Calculations on SrSbO3 in #148 with GGA-PBEsol yield a cell volume V (hexagonal axes, Z = 6) of 428.0 Å³.
Calculations on PtNi5Ge2Si4 in #6 with MACE-MPA-0 (machine-learned potential) yield a cell volume V (Z = 1) of 151.6 Å³ and a volume per atom of 12.63 Å³.
With r²SCAN, we obtain for Ta4C2N in R-3m a cell volume V (hexagonal axes, 21 atoms) of 257.5 Å³.
Calculations on Y3RuAl3Si2 in #189 with SG4 yield a cell volume V of 170.3 Å³ and a number of formula units Z of 1.
With MACE-MPA-0 (machine-learned potential), we obtain for copper(II) niobate in #2 (remark: not the ground state) a cell volume V (9 atoms) of 117.4 Å³ and a volume per atom of 13.05 Å³.
With GGA-PBEsol, we obtain for Au5In in C2/m a cell volume V (12 atoms) of 211.3 Å³.
Calculations on HgTlN3O6 in #146 with GGA-PBEsol yield a cell volume V (hexagonal axes) of 486.5 Å³ and a number of formula units Z of 3.
With GGA-PBEsol, we obtain for ZrTi3O8 in #121 a cell volume V of 242.9 Å³ and a number of formula units Z of 2.